Simulation summary

## (10-10) CoPdSb2 surface in P-3m1, 17.1-Å-thick slab
r²SCAN results
average nearest-neighbour interatomic distance: 2.564 angstrom
slab thickness d between the centres of the outermost atoms: 15.82 angstrom
separation of the closest pair of atoms: 2.470 angstrom

## Nb2C in P-3m1, (10-10) surface, 5.4 Å film
GGA-PBEsol results
average nearest-neighbour interatomic distance: 2.115 angstrom
slab thickness d between the centres of the outermost atoms: 3.980 angstrom
separation of the closest pair of atoms: 2.086 angstrom

## 1T-TiS2, under +3.38% shear between [11-20] and [1-100]
r²SCAN+D3(BJ) results
average nearest-neighbour interatomic distance: 2.400 angstrom
minimum distance from Ti to its nearest neighbors: 2.400 angstrom
longest Ti–X distance (X = first-shell neighbor): 2.431 angstrom

## (100) Sm3SbO3 surface in C2/m, 11.9-Å-thick slab
GGA-PBEsol results
average nearest-neighbour interatomic distance: 2.392 angstrom
slab thickness d between the centres of the outermost atoms: 10.20 angstrom
separation of the closest pair of atoms: 2.211 angstrom

## (001) Pt6Ni5P surface in Immm, 11.5-Å-thick slab
r²SCAN results
average nearest-neighbour interatomic distance: 2.437 angstrom
slab thickness d between the centres of the outermost atoms: 10.01 angstrom
separation of the closest pair of atoms: 2.238 angstrom

## ε-Cu3Sn in Pmmn, under +4.5% shear between [010] and [100]
r²SCAN results
average nearest-neighbour interatomic distance: 2.594 angstrom
minimum distance from Cu to its nearest neighbors: 2.571 angstrom

## GeP in P-3m1, at the lattice parameters of SiP
rev-vdW-DF2 results
average nearest-neighbour interatomic distance: 2.328 angstrom
mean distance between the germanium site and the 4 closest atoms: 2.365 angstrom

## Cu2ZnSiSe4 in I-42m, at the lattice parameters of Cu2ZnGeSe4
GGA-PBEsol results
average nearest-neighbour interatomic distance: 2.373 angstrom
mean distance between the silicon site and the 4 closest atoms: 2.337 angstrom

## Y2ScAlO6 in R-3, uniaxial ε_[0001] = +1.6%, ε⊥ = 0
GGA-PBEsol results
average nearest-neighbour interatomic distance: 1.993 angstrom
minimum distance from Sc to its nearest neighbors: 2.084 angstrom
longest Sc–X distance (X = first-shell neighbor): 2.084 angstrom

## Co2SbAsSe2 in P2_1, at the lattice parameters of Co2SbAsS2
HSE results
average nearest-neighbour interatomic distance: 2.335 angstrom
mean distance between the selenium site and the 4 closest atoms: 2.368 angstrom

## InB3As2Sb2 in P-4m2, at the lattice parameters of InB3P2Sb2
r²SCAN results
average nearest-neighbour interatomic distance: 2.216 angstrom
mean distance between the arsenic site and the 2 closest atoms: 2.126 angstrom

## Li2BaSnTe2Se2 in Fmm2, at the lattice parameters of Li2SrSnTe2Se2
GGA-PBEsol results
average nearest-neighbour interatomic distance: 2.708 angstrom
mean distance between the barium site and the 8 closest atoms: 3.375 angstrom